Within PBEsol+DMFT, HfMo5Ge2 in P-4m2 is found to have a Sommerfeld coefficient γ of 10.152 mJ/(mol K²).
Within PBEsol+DMFT, TaWTi₂C₄ in C2/m is found to have a Sommerfeld coefficient γ of 6.752 mJ/(mol K²).
BaSrNi₂Zn₂Ge₄ in C222 was studied in PBEsol+DMFT, where its Sommerfeld coefficient γ equals 13.66 mJ/(mol K²).
ZnNi5 in Cmmm (+3% uniaxial strain along [100]) was studied in PBEsol+DMFT, where its Sommerfeld coefficient γ equals 65.76 mJ/(mol K²).
CuAl2-type FeGe₂ (+0.8% biaxial strain in the (110) plane) was studied in PBEsol+DMFT, where its Sommerfeld coefficient γ equals 33.63 mJ/(mol K²).
Within PBEsol+DMFT, Sc₄PtNi₂Ga in R3̄m is found to have a Sommerfeld coefficient γ of 13.432 mJ/(mol K²).
a (112̄0)-oriented PtNi₃Al₆ surface in P3m1 (6.1 Å film) was studied in PBEsol+DMFT, where its Sommerfeld coefficient γ equals 9.79 mJ/(mol K²).
V₈Pd in I4/mmm was studied in PBEsol+DMFT, where its Sommerfeld coefficient γ equals 27.684 mJ/(mol K²).